compound	symmetry	method	remark	result
monoclinic O12Re2Tm5	C2/m	PBE	-	volume of the conventional unit cell 487.2 Å³; number of formula units Z 2
Cr5B3	I4/mcm	rVV10	-	volume of the conventional unit cell (32 atoms) 296.6 Å³
monoclinic BiHgOSe	C2	TM	doubtful	volume of the conventional unit cell (Z = 4) 340.9 Å³
melilite-type MnO7Si2Sr2	-	r2SCAN+U	-	volume of the conventional unit cell (24 atoms) 342.0 Å³; volume per atom 14.25 Å³
orthorhombic CHfSnTa	Pmm2	PBE	-	volume of the conventional unit cell 80.54 Å³; number of formula units Z 1; volume per atom 20.14 Å³
Ti5CuNi2	P42/mmc	PBEsol	-	volume of the conventional unit cell (Z = 2) 223.1 Å³
pseudobrookite-type Ga2O5Ti	-	r2SCAN	-	volume of the conventional unit cell 354.9 Å³; number of formula units Z 4
tetragonal AgCu2Pt	I-4m2	EAM (force field)	-	volume of the conventional unit cell 108.6 Å³; number of formula units Z 2
tetragonal BiIn5Sb4	I-4m2	PBE	-	volume of the conventional unit cell 744.6 Å³; number of formula units Z 2
UNiC2	P4/nmm	HSE06	doubtful	volume of the conventional unit cell 91.76 Å³; number of atoms in the cell 8; volume per atom 11.47 Å³
Li8RhO6	R-3	r2SCAN	-	volume of the conventional unit cell (hexagonal axes, 45 atoms) 373.0 Å³
rhombohedral CdPbSSe	R3m	r2SCAN	-	volume of the conventional unit cell (hexagonal axes) 297.9 Å³; number of formula units Z 3
gamma-AgI	-	r2SCAN	-	volume of the conventional unit cell 284.4 Å³; number of atoms in the cell 8; volume per atom 35.55 Å³
cubic AcAg3O12Sc4	Im-3	r2SCAN	-	volume of the conventional unit cell 487.2 Å³; number of formula units Z 2
cubic Re3V	Pm-3n	PBE	-	volume of the conventional unit cell 118.0 Å³; number of formula units Z 2; volume per atom 14.75 Å³
hexagonal SiSn	P-6m2	rMS-RPBEl	-	volume of the conventional unit cell (4 atoms) 110.2 Å³
BaTb2PdO5	Pnma	r2SCAN	-	volume of the conventional unit cell (36 atoms) 521.6 Å³
tetragonal AgIn4Mg5	P4/mmm	r2SCAN	-	volume of the conventional unit cell (Z = 1) 218.1 Å³
orthorhombic Li4O3Zn	Pmn21	r2SCAN+rVV10	-	volume of the conventional unit cell (Z = 2) 144.0 Å³
monoclinic BaBi2S5Sr	Cm	r2SCAN	-	volume of the conventional unit cell (18 atoms) 531.5 Å³
monoclinic FeO3Y	C2/m	r2SCAN+U	-	volume of the conventional unit cell 258.2 Å³; number of atoms in the cell 20; volume per atom 12.91 Å³
Mg2AuZn	P21/m	r2SCAN	-	volume of the conventional unit cell (Z = 2) 144.0 Å³
Sc3PdGa2	P4/mmm	PBEsol	-	volume of the conventional unit cell 107.5 Å³; number of atoms in the cell 6
Rb2MgHgF6	Fm-3m	PBE0	-	volume of the conventional unit cell 637.6 Å³; number of atoms in the cell 40